Ca<sub>2</sub>NiZn in #160
functional: r2SCAN+rVV10
relaxation strain of the exfoliated layer: 0.8 %
layer-to-layer distance in the crystal: 7.21 Å
min. interlayer contact length: 4.16 Å

CaFSe<sub>2</sub>Sn in #129
functional: r2SCAN+rVV10
relaxation strain of the exfoliated layer: -0.3 %
layer-to-layer distance in the crystal: 14.80 Å
min. interlayer contact length: 3.76 Å

Bi<sub>2</sub>Se<sub>2</sub>Te in #160
functional: r2SCAN+rVV10
relaxation strain of the exfoliated layer: -0.4 %
layer-to-layer distance in the crystal: 10.02 Å
min. interlayer contact length: 3.81 Å